Computed values

| formula | system | theory | remark | spin polarization P close to the Fermi level [%] | maximum atom-resolved spin moment [Bohr magnetons] |
|---|---|---|---|---|---|
| Co6HfZn5 | (010) film, ~12 Å slab cut parallel to {110} of the cubic parent structure, with In occupying the outermost Zn sites | hybrid DFT (HSE06) | doubtful | -0.52 | 1.706 |